Simulation summary

MoWZr (I4mm) by r2SCAN-L → unit cell volume 107.0 Å³, number of atoms in the cell 6
Si₈Ge₅CSn₂ (Pm) by DFT (r2SCAN) → unit cell volume (16 atoms) 337.7 Å³
NiSr₃Ca (Fmm2) by DFT (LDA) → unit cell volume 717.0 Å³, number of atoms in the cell 20, volume per atom 35.85 Å³
Ga₂Te₅ (I4/m) by PET-MAD-S 1.6 (machine-learned potential) → unit cell volume 454.2 Å³, number of formula units Z 2